With DFT-r2SCAN, we obtain for HgZn$_2$Si$_3$As$_6$ (#43) a cell volume V (Z = 8) of 2139 Å³.

With PET-OMat-S (machine-learned potential), we obtain for Zr4CuGa (P4/mcc) a unit cell volume of 237.4 Å³ and a number of atoms in the cell of 12.

With DFT-r2SCAN, we obtain for Al$_2$NP (#31) a unit cell volume (Z = 2) of 116.9 Å³.

Calculations on rubidium gadolinium yttrium sulfide (Rb$_2$GdYS$_4$) (#166) with DFT-r2SCAN yield a unit cell volume (hexagonal axes) of 665.5 Å³ and a number of formula units Z of 3.

With DFT-PBEsol, we obtain for Sc2InGaN4 (C2/m) a cell volume of 177.9 Å³ and a number of atoms in the cell of 16.

Calculations on BaSiO$_2$S (#123) with DFT-PBE yield a unit cell volume (Z = 1) of 74.19 Å³.

Calculations on potassium lanthanum promethium telluride (K$_2$LaPmTe$_4$) (#10) with r2SCAN+rVV10 yield a unit cell volume (Z = 1) of 299.3 Å³ and a volume per atom of 37.41 Å³.

With r2SCAN+U, we obtain for barium molybdenum oxide (BaMoO$_3$) (#123) a unit cell volume (Z = 1) of 67.80 Å³.

Calculations on Sn$_8$TeS$_7$ (#8) with r2SCAN+rVV10 yield a cell volume of 830.1 Å³, a number of formula units Z of 2 and a volume per atom of 25.94 Å³.

Calculations on ScGa2AlO6 (R3) with DFT-PBEsol yield a volume of the conventional unit cell (hexagonal axes) of 295.2 Å³, a number of formula units Z of 3 and a volume per atom of 9.841 Å³.

With DFT-r2SCAN, we obtain for the Hf-Ga compound HfGa$_3$ (#221) a unit cell volume of 67.16 Å³, a number of formula units Z of 1 and a volume per atom of 16.79 Å³.

Calculations on InGaS$_2$Te (#9) with DFT-HSE06 yield a volume of the conventional unit cell (Z = 4) of 584.5 Å³.

With Stillinger-Weber (force field), we obtain for Hg$_3$S$_2$Te (#156) a conventional cell volume of 165.5 Å³, a number of formula units Z of 1 and a volume per atom of 27.59 Å³.

Calculations on Sc4Sb2AsP (P-3m1) with MACE-MPA-0 (machine-learned potential) yield a volume of the unit cell (8 atoms) of 178.8 Å³.

With DFT-r2SCAN, we obtain for Si(CN2)2 (Pn-3m) a cell volume V (14 atoms) of 292.9 Å³.

With PBEsol+D3, we obtain for Mg$_4$Hg$_2$Te$_3$S$_3$ (#1) a unit cell volume (Z = 1) of 327.4 Å³.

With DFT-PBEsol, we obtain for calcium yttrium tin oxide (CaY$_2$SnO$_6$) (#146) a volume of the conventional unit cell (hexagonal axes, Z = 3) of 412.0 Å³.

Calculations on V$_2$SiO$_5$ (#141) with DFT-r2SCAN yield a cell volume of 357.1 Å³ and a number of formula units Z of 4.

Calculations on C$_4$H$_9$Cl$_2$F$_3$O$_3$PTeSb (#14) with SevenNet-l3i5+D3(BJ) (machine-learned potential) yield a unit cell volume (96 atoms) of 1255 Å³ and a volume per atom of 13.08 Å³.

With r2SCAN+rVV10, we obtain for Fe3TaSe5 (P21) a volume of the conventional unit cell (18 atoms) of 406.8 Å³.

With rSCAN, we obtain for barium cadmium oxide (Ba$_4$CdO$_5$) (#87) a unit cell volume (Z = 2) of 388.7 Å³.

Calculations on kesterite Cu2ZnSnSe4 (I-4) with r2SCAN+rVV10 yield a unit cell volume (16 atoms) of 364.3 Å³.

With DFT-HSE06, we obtain for KTlCdSiS$_4$ (#23) a volume of the unit cell (Z = 2) of 399.2 Å³.

With r2SCAN+D3(BJ), we obtain for CaB$_2$O$_4$ (calcium metaborate) (#66) a conventional cell volume of 265.7 Å³ and a number of formula units Z of 4.

Calculations on SnCl4 (I-42m) with HSE06+D3 yield a unit cell volume (10 atoms) of 344.0 Å³.

Calculations on B$_3$Al$_4$As$_6$Sb (#44) with PET-MAD-S 1.6 (machine-learned potential) yield a unit-cell volume (Z = 2) of 544.5 Å³.

With rev-vdW-DF2, we obtain for ilmenite sodium bismuthate (#148) a unit-cell volume (hexagonal axes, Z = 6) of 439.8 Å³.

Calculations on the Rb-Cd-Zn-Bi compound Rb$_2$CdZnBi$_2$ (#187) with DFT (LDA) yield a unit cell volume of 210.2 Å³ and a number of formula units Z of 1.

Calculations on In$_2$O$_3$ (indium oxide) (#114) with DFT-PBE yield a cell volume of 324.2 Å³ and a number of atoms in the cell of 20.

Calculations on the Cu-Sn compound Cu$_2$Sn (#164) with MS-PBEl (remark: doubtful: the cell isn't fully relaxed) yield a unit-cell volume (Z = 2) of 92.53 Å³ and a volume per atom of 15.42 Å³.

With DFT-HSE06, we obtain for Li$_4$AgGaAs$_2$Se (#66) a unit cell volume (36 atoms) of 669.6 Å³.

Calculations on TaW$_3$Mo$_4$Ru$_4$Pt$_4$ (#71) with DFT-PBEsol yield a unit cell volume of 472.6 Å³, a number of atoms in the cell of 32 and a volume per atom of 14.77 Å³.